Computed values

Crystal & Symmetry & Method & Result \\
\hline
Al$_2$Rh$_2$NiCoTi$_2$ & P$\bar{4}$m2, tetragonal & r²SCAN & principal component of the electric field gradient at the titanium site -0.28 ×10²¹ V/m²; EFG asymmetry parameter η at the Ti site 0.97; magnitude of the Ti quadrupole coupling constant 1.65 MHz; frequency of the uppermost Ti NQR line 0.317 MHz; principal component of the electric field gradient at the cobalt site -0.07 ×10²¹ V/m²; EFG asymmetry parameter η at the Co site 0.00 \\
SrAg2Al2 & I4/mmm & r²SCAN & principal component of the electric field gradient at the strontium site 2.41 ×10²¹ V/m²; EFG asymmetry parameter η at the Sr site 0.00; magnitude of the Sr quadrupole coupling constant 17.8 MHz; frequency of the uppermost Sr NQR line 2.96 MHz; principal component of the electric field gradient at the aluminum site -0.78 ×10²¹ V/m²; EFG asymmetry parameter η at the Al site 0.00 \\
CaPbGeCl6 & P42nm & r2SCAN+rVV10 & principal component of the electric field gradient at the germanium site -1.16 ×10²¹ V/m²; EFG asymmetry parameter η at the Ge site 0.04; magnitude of the Ge quadrupole coupling constant 5.48 MHz; frequency of the uppermost Ge NQR line 0.913 MHz \\
Rb2CuMnI6 & Cm & r2SCAN+U+rVV10 & principal component of the electric field gradient at the copper site 2.83 ×10²¹ V/m²; EFG asymmetry parameter η at the Cu site 0.62; magnitude of the Cu quadrupole coupling constant 15.0 MHz; frequency of the uppermost Cu NQR line 7.99 MHz; principal component of the electric field gradient at the manganese site 3.58 ×10²¹ V/m²; EFG asymmetry parameter η at the Mn site 0.13 \\
FeNi5Cu2 & I4/mmm & r²SCAN & principal component of the electric field gradient at the iron site -1.26 ×10²¹ V/m²; EFG asymmetry parameter η at the Fe site 0.00; principal component of the electric field gradient at the copper site 0.41 ×10²¹ V/m²; EFG asymmetry parameter η at the Cu site 0.00; magnitude of the Cu quadrupole coupling constant 2.16 MHz; frequency of the uppermost Cu NQR line 1.08 MHz \\
InHg$_2$Zr & P4/mmm, tetragonal & r²SCAN & principal component of the electric field gradient at the zirconium site 0.32 ×10²¹ V/m²; EFG asymmetry parameter η at the Zr site 0.00; magnitude of the Zr quadrupole coupling constant 1.35 MHz; frequency of the uppermost Zr NQR line 0.404 MHz; principal component of the electric field gradient at the indium site 18.2 ×10²¹ V/m²; EFG asymmetry parameter η at the In site 0.00 \\
Ga$_6$CuLa & P4/mmm, tetragonal & r²SCAN & principal component of the electric field gradient at the lanthanum site 1.34 ×10²¹ V/m²; EFG asymmetry parameter η at the La site 0.00; magnitude of the La quadrupole coupling constant 6.68 MHz; frequency of the uppermost La NQR line 1.43 MHz; principal component of the electric field gradient at the copper site 0.75 ×10²¹ V/m²; EFG asymmetry parameter η at the Cu site 0.00 \\
elpasolite-type GaNaK$_2$F$_6$ & Fm$\bar{3}$m, cubic & r²SCAN & principal component of the electric field gradient at the potassium site 0.00 ×10²¹ V/m²; principal component of the electric field gradient at the sodium site 0.00 ×10²¹ V/m²; principal component of the electric field gradient at the gallium site 0.00 ×10²¹ V/m²; principal component of the electric field gradient at the fluorine site 7.94 ×10²¹ V/m²; EFG asymmetry parameter η at the F site 0.00 \\
Pt$_5$Fe$_4$ & I4/mmm, tetragonal & r²SCAN & principal component of the electric field gradient at the iron site 1.33 ×10²¹ V/m² \\
iron telluride (FeTe) & Cmme, orthorhombic & r2SCAN+rVV10 & principal component of the electric field gradient at the iron site -3.45 ×10²¹ V/m²; EFG asymmetry parameter η at the Fe site 0.37; principal component of the electric field gradient at the tellurium site -3.20 ×10²¹ V/m²; EFG asymmetry parameter η at the Te site 0.34 \\
Mo$_3$V$_2$Ti$_3$ & Immm, orthorhombic & r²SCAN & principal component of the electric field gradient at the vanadium site 1.63 ×10²¹ V/m²; EFG asymmetry parameter η at the V site 0.53; magnitude of the V quadrupole coupling constant 2.05 MHz; frequency of the uppermost V NQR line 0.427 MHz \\
TiMnCsBr$_6$ & C2, monoclinic & r2SCAN+U+rVV10 & principal component of the electric field gradient at the cesium site -6.32 ×10²¹ V/m²; EFG asymmetry parameter η at the Cs site 0.02; magnitude of the Cs quadrupole coupling constant 0.524 MHz; frequency of the uppermost Cs NQR line 0.112 MHz; principal component of the electric field gradient at the manganese site -0.32 ×10²¹ V/m²; EFG asymmetry parameter η at the Mn site 0.92 \\
Co$_4$TaYB$_4$ & P4/mmm, tetragonal & r²SCAN & principal component of the electric field gradient at the cobalt site 0.96 ×10²¹ V/m²; EFG asymmetry parameter η at the Co site 0.90; magnitude of the Co quadrupole coupling constant 9.75 MHz; frequency of the uppermost Co NQR line 1.91 MHz \\
SrBi5O9 & P1 & r2SCAN+rVV10 & principal component of the electric field gradient at the strontium site 3.23 ×10²¹ V/m²; EFG asymmetry parameter η at the Sr site 0.60; magnitude of the Sr quadrupole coupling constant 23.9 MHz; frequency of the uppermost Sr NQR line 3.86 MHz \\
Np$_3$AcCs$_2$O$_{12}$ & C2/m, monoclinic & r2SCAN+U & principal component of the electric field gradient at the cesium site 7.55 ×10²¹ V/m²; EFG asymmetry parameter η at the Cs site 0.63; magnitude of the Cs quadrupole coupling constant 0.626 MHz; frequency of the uppermost Cs NQR line 0.129 MHz; principal component of the electric field gradient at the actinium site -20.9 ×10²¹ V/m²; EFG asymmetry parameter η at the Ac site 0.72 \\
Rh$_2$LaB$_2$N & I4/mmm, tetragonal & r²SCAN & principal component of the electric field gradient at the boron site -0.94 ×10²¹ V/m²; EFG asymmetry parameter η at the B site 0.00; magnitude of the B quadrupole coupling constant 0.927 MHz; frequency of the uppermost B NQR line 0.463 MHz; principal component of the electric field gradient at the nitrogen site 0.61 ×10²¹ V/m²; EFG asymmetry parameter η at the N site 0.00 \\
CrGaSbO$_6$ & P4$_2$nm, tetragonal & r2SCAN+U & principal component of the electric field gradient at the gallium site 2.43 ×10²¹ V/m²; EFG asymmetry parameter η at the Ga site 0.05; magnitude of the Ga quadrupole coupling constant 10.1 MHz; frequency of the uppermost Ga NQR line 5.03 MHz; principal component of the electric field gradient at the chromium site -9.91 ×10²¹ V/m²; EFG asymmetry parameter η at the Cr site 0.30 \\
ZnNaKH$_4$ & P2$_1$/m, monoclinic & r²SCAN & principal component of the electric field gradient at the potassium site 1.17 ×10²¹ V/m²; EFG asymmetry parameter η at the K site 0.82; magnitude of the K quadrupole coupling constant 1.71 MHz; frequency of the uppermost K NQR line 0.946 MHz; principal component of the electric field gradient at the sodium site -0.62 ×10²¹ V/m²; EFG asymmetry parameter η at the Na site 0.40 \\
Nb$_6$HI$_{11}$ & Pccn, orthorhombic & r2SCAN+rVV10 & principal component of the electric field gradient at the hydrogen site 0.096 ×10²¹ V/m²; EFG asymmetry parameter η at the H site 0.92; magnitude of the H quadrupole coupling constant 0.0066 MHz; frequency of the uppermost H NQR line 0.0065 MHz \\
Cs3RbAu2As2 & Pm & r2SCAN+rVV10 & principal component of the electric field gradient at the rubidium site -2.01 ×10²¹ V/m²; EFG asymmetry parameter η at the Rb site 0.57; magnitude of the Rb quadrupole coupling constant 6.50 MHz; frequency of the uppermost Rb NQR line 3.42 MHz \\
W$_2$Ti$_2$C$_3$ & C2/m, monoclinic & r²SCAN & principal component of the electric field gradient at the titanium site 1.70 ×10²¹ V/m²; EFG asymmetry parameter η at the Ti site 0.08; magnitude of the Ti quadrupole coupling constant 10.1 MHz; frequency of the uppermost Ti NQR line 2.17 MHz; principal component of the electric field gradient at the tungsten site -18.0 ×10²¹ V/m²; EFG asymmetry parameter η at the W site 0.24 \\
HgCeI$_6$ & P$\bar{3}$1m, trigonal & r2SCAN+rVV10 & principal component of the electric field gradient at the iodine site 28.7 ×10²¹ V/m²; EFG asymmetry parameter η at the I site 0.71; magnitude of the I quadrupole coupling constant 478 MHz; frequency of the uppermost I NQR line 133 MHz \\
TiGaSr$_2$S$_5$ & Cmc2$_1$, orthorhombic & r²SCAN & principal component of the electric field gradient at the gallium site -4.64 ×10²¹ V/m²; EFG asymmetry parameter η at the Ga site 0.72; magnitude of the Ga quadrupole coupling constant 19.2 MHz; frequency of the uppermost Ga NQR line 10.4 MHz; principal component of the electric field gradient at the titanium site 6.34 ×10²¹ V/m²; EFG asymmetry parameter η at the Ti site 0.17 \\
FeNi3Pd4 & C2/m & r²SCAN & principal component of the electric field gradient at the iron site -1.33 ×10²¹ V/m²; EFG asymmetry parameter η at the Fe site 0.54 \\